Calculated properties

PBEsol run on C2 Si1 Ti1 [R3m] finished: N(E) within ~0.2 eV of E_F = 0.366 states/eV per atom, avg. Fermi velocity v_F = 1.846 10⁵ m/s
PBE run on Na₂Zn intermetallic [I4/mcm] finished: N(E) within ~0.2 eV of E_F = 0.382 states/eV per atom
PBEsol run on NbCrN₂ (niobium chromium nitride) [P3m1], cell parameters taken from NbVN₂ finished: N(E) within ~0.2 eV of E_F = 0.548 states/eV per atom, avg. Fermi velocity v_F = 2.740 10⁵ m/s, electron spin polarization in an energy window around E_F = 11.51 %, largest atomic spin magnetic moment = 1.499 μB
PBE run on δ-AuSn [P6₃/mmc], +3% (112̄0) biaxial strain finished: N(E) within ~0.2 eV of E_F = 0.362 states/eV per atom, avg. Fermi velocity v_F = 10.70 10⁵ m/s, avg. in-plane stress (+ = tension) = 2.157 GPa
PW91 run on TiRhAl₂ intermetallic [P3m1], cell parameters taken from TiAgAl₂ finished: N(E) within ~0.2 eV of E_F = 0.893 states/eV per atom, avg. Fermi velocity v_F = 2.561 10⁵ m/s
r²SCAN run on B2 C2 Gd1 [P4/mbm] finished: N(E) within ~0.2 eV of E_F = 0.177 states/eV per atom, electron spin polarization in an energy window around E_F = 3.22 %, largest atomic spin magnetic moment = 6.779 μB
PBEsol run on MgAl2O4 [I4/mmm] (remark: doubtful) finished: N(E) within ~0.2 eV of E_F = 0.036 states/eV per atom
LDA run on VWN (vanadium tungsten nitride) [P4/nmm] finished: N(E) within ~0.2 eV of E_F = 0.439 states/eV per atom
r²SCAN run on TaAs [P-6m2] finished: N(E) within ~0.2 eV of E_F = 0.139 states/eV per atom, ħω_p (directional average) = 1.906 eV, free-carrier plasma energy in the c direction = 2.347 eV, product of resistivity and electron mean free path, averaged over directions = 61.51 10⁻¹⁶ Ω m², basal-plane ρλ = 78.95 10⁻¹⁶ Ω m², c-axis resistivity–mean free path product = 42.65 10⁻¹⁶ Ω m²
PBE run on Ru2GeSi [P4/mmm] finished: N(E) within ~0.2 eV of E_F = 0.158 states/eV per atom, avg. Fermi velocity v_F = 8.363 10⁵ m/s, ħω_p (directional average) = 5.790 eV, Drude plasma frequency for light polarized in the basal plane = 6.057 eV, free-carrier plasma energy in the c direction = 5.215 eV, product of resistivity and electron mean free path, averaged over directions = 15.19 10⁻¹⁶ Ω m²
r²SCAN run on OsO2 [P42/mnm], -4.5% biaxial strain in the (110) plane, other dimensions held finished: N(E) within ~0.2 eV of E_F = 0.402 states/eV per atom, ħω_p (directional average) = 3.829 eV, product of resistivity and electron mean free path, averaged over directions = 14.21 10⁻¹⁶ Ω m², strain energy = 133.4 meV atom⁻¹, avg. in-plane stress (+ = tension) = -50.20 GPa
r²SCAN run on C1 N2 Ti1 V2 [P6̄m2] finished: N(E) within ~0.2 eV of E_F = 0.384 states/eV per atom, electron spin polarization in an energy window around E_F = -50.95 %, largest atomic spin magnetic moment = 0.484 μB
LDA run on Ge1 Pb1 Te2 Tl2, 2D slab, bilayer, one layer rotated by 180°, Te directly above Tl finished: N(E) within ~0.2 eV of E_F = 0.124 states/eV per atom
PBEsol run on PtAu intermetallic [P4/mmm] finished: N(E) within ~0.2 eV of E_F = 0.813 states/eV per atom, avg. Fermi velocity v_F = 5.117 10⁵ m/s, arithmetic mean of the Voigt and Reuss shear moduli = 38.64 GPa, Young's modulus (Voigt–Reuss–Hill average) = 109.7 GPa, single-crystal elastic constant C11 = 316.6 GPa, single-crystal elastic constant C12 = 171.4 GPa
r²SCAN run on Hf₃Ti₃N₄ (hafnium titanium nitride) [R32], under 8 GPa finished: N(E) within ~0.2 eV of E_F = 0.379 states/eV per atom
LDA run on beta-MgPd₃ [Pm3̄m], cell parameters taken from TiPd₃ finished: N(E) within ~0.2 eV of E_F = 0.938 states/eV per atom, avg. Fermi velocity v_F = 3.420 10⁵ m/s